compound & symmetry & case & method & remark & result \\
\hline
Ca$_{4}$Ge$_{5}$Si$_{2}$ & P2/m & - & r²SCAN & - & reflection dip wavelength λ$_{dip}$ 630 nm; reflectivity at the dip 45 % \\
Sr3IrCu & Pmmn & - & r²SCAN & - & optical reflectivity R at 450 nm 43 %; optical reflectivity R at 550 nm 45 %; optical reflectivity R at 633 nm 45 %; optical reflectivity R at 650 nm 45 % \\
Au$_{4}$In$_{2}$AlSn$_{3}$ & P3m1 & - & r²SCAN & - & V$_{zz}$ at the Al nucleus -0.09 ×10²¹ V/m²; η$_{Q}$(Al) 0.00; magnitude of the Al quadrupole coupling constant 0.304 MHz; position of the highest-frequency peak in the aluminum NQR spectrum 0.091 MHz \\
Sc$_{3}$Pd$_{2}$Ag$_{3}$ & P$\bar{6}$2m & - & r²SCAN & - & stiffness matrix element C$_{11}$ 155 GPa; stiffness matrix element C$_{12}$ 85.4 GPa; stiffness matrix element C$_{13}$ 73.2 GPa; stiffness matrix element C$_{33}$ 114 GPa; stiffness matrix element C$_{44}$ 39.9 GPa \\
SrSbO$_{2}$Cl & Cmcm & - & HSE06 & - & calculated direct band gap 4.28 eV; calculated band gap including spin-orbit coupling 4.19 eV; calculated minimum direct band gap with spin-orbit coupling 4.26 eV \\
Ni3Sn-type Ti$_{3}$In & - & (10$\bar{1}$0) slab, 15.2 Å thin film & HSE06 & - & DOS within ~0.2 eV of E$_{F}$ 0.725 states/eV per atom \\
amorphous In$_{2}$O$_{3}$-SiO$_{2}$-Ga$_{2}$O$_{3}$ (37.4 mol% SiO$_{2}$ and 12.2 mol% Ga$_{2}$O$_{3}$, balance In$_{2}$O$_{3}$) & - & - & r2SCAN+rVV10 & a learned potential made the glass & material density 5.586 g cm⁻³; E 103.092 GPa; mean cationic coordination number ⟨CN⟩ 5.090; bond length averaged over all bonds 2.024 Å; formation energy E$_{f}$ -2.112 eV per atom \\
HfTi$_{4}$Ni & P4/mmm & - & r²SCAN & - & volume per atom 17 Å³ per atom \\
Hf2Ni2Zn3 & C2/m & - & MACE-MPA-0 (machine-learned potential) & - & lowest Γ-point phonon frequency excluding acoustic modes (imaginary reported as negative) 91.56 cm-1 \\
Sr5Ga6O14 & P21/c & at 600 K & r²SCAN & - & κ$_{ph}$ ∥ a 1.2 W/m-K; lattice thermal conductivity along the b axis 1.2 W/m-K; c-axis lattice thermal conductivity 0.85 W/m-K \\
Sr2Ni3CuAs4 & P-4m2 & - & r²SCAN & - & average atomic basin volume of strontium from Bader analysis 17.1 Å3; average atomic basin volume of nickel from Bader analysis 14.0 Å3; average atomic basin volume of copper from Bader analysis 14.0 Å3; average atomic basin volume of arsenic from Bader analysis 21.2 Å3 \\
BiNiCrO5 & P-1 & - & r2SCAN+U & - & ΔE$_{hull}$ 50 meV/atom; D$_{calc}$ 6.37 g cm⁻³; formation energy with SOC -1.489 eV per atom \\